Si substituting for As (site 1 of 2) in In4P3As (P3m1) (1 in 6) was studied in r2SCAN, where its lattice constant a equals 4.194 Å, its lattice constant c equals 27.71 Å, its mean distance from the doped site to its 4 nearest neighbours equals 2.568 Å and its change in volume per atom equals -0.134 %.

Within HSE06, Sm on Na's site in Na2CuH3 (Cmce) (site 8f at 0 0.05 0.15) (remark: 4f levels left out) is found to have a transition level above valence band (+2/+1) of 1.80 eV, a transition level below conduction band (+2/+1) of 1.85 eV, a transition level above valence band (+1/0) of 2.64 eV, a transition level below conduction band (+1/0) of 1.01 eV, a transition level above valence band (0/-1) of 3.14 eV and a transition level below conduction band (0/-1) of 0.51 eV.